Calculated properties

When Pd6AlPb (space group #38) is calculated with PBEsol, the cell volume V (48 atoms) is 738.5 Å³ and the volume per atom is 15.38 Å³.
We ran r2SCAN on U2Os3Ir (space group #194) and found that its volume of the conventional unit cell is 213.6 Å³ and its number of formula units Z is 2.
When BaAg2 (space group P6/mmm) is calculated with PBEsol+D3(BJ), the volume of the unit cell is 79.51 Å³, the number of formula units Z is 1 and the volume per atom is 26.50 Å³.
We ran r2SCAN on CaPdCd2 (space group #63) and found that its unit cell volume is 355.2 Å³ and its number of formula units Z is 4.
We ran LDA on Cs2PbSnI6 (space group #26) and found that its volume of the conventional unit cell (Z = 2) is 814.7 Å³.
We ran r2SCAN+D3(BJ)-ATM on Sr2PdPtP2 (space group #7) and found that its unit cell volume (Z = 2) is 255.4 Å³.
We ran PBEsol on MgCd2HgSSe3 (space group #6) and found that its volume of the conventional unit cell is 215.1 Å³ and its number of atoms in the cell is 8.
We ran PET-OMAD-S (machine-learned potential) on ScMgAlO4 (space group #160) and found that its unit cell volume (hexagonal axes, 21 atoms) is 226.1 Å³.
We ran r2SCAN0 on Hf7Sn8RuF48 (space group #139) and found that its unit cell volume (128 atoms) is 2660 Å³ and its volume per atom is 20.78 Å³.
When rock-salt NbC (space group Fm-3m) is calculated with PBE, the unit-cell volume is 91.00 Å³ and the number of atoms in the cell is 8.
When SrY4Si3O13 (space group #173) is calculated with r2SCAN, the cell volume V is 524.2 Å³, the number of formula units Z is 2 and the volume per atom is 12.48 Å³.
When Cs2IBr3F2 (space group #107) is calculated with LDA, the unit cell volume (16 atoms) is 507.9 Å³.
When Bi2CoO5 (space group #12) is calculated with r2SCAN+U+rVV10, the unit cell volume (Z = 2) is 201.4 Å³.
When BaPd3In2 (space group #191) is calculated with r2SCAN, the unit cell volume (6 atoms) is 132.1 Å³.
When Ba2ThC6 (space group #15) is calculated with r2SCAN+rVV10, the cell volume V (Z = 4) is 705.6 Å³ and the volume per atom is 19.60 Å³.
We ran PBE on LuOCl (space group #129) and found that its volume of the unit cell (Z = 2) is 118.0 Å³.